{"compound": "intermetallic RhPt₂Cu₄Ni", "space_group": "I4/mmm", "system": "biaxial ε∥ = -1%, (001) plane", "method": "HSE06", "mean atomic volume [Å³ per atom]": 12.8}
{"compound": "intermetallic MgHf", "space_group": "P3̄m1", "method": "r2SCAN", "electronic density of states N(EF) with SO coupling [per eV per atom]": 0.55, "binding energy per atom relative to free atoms (SOC included) [eV atom⁻¹]": 3.83}
{"compound": "TaPd₅Si (tantalum palladium silicide)", "space_group": "P4/mmm", "method": "HSE06", "mean atomic volume [Å³ per atom]": 15.2}
{"compound": "Sc₅GeBi₄", "space_group": "I4/m", "method": "r2SCAN+rVV10", "heat of formation [eV atom⁻¹]": -0.81}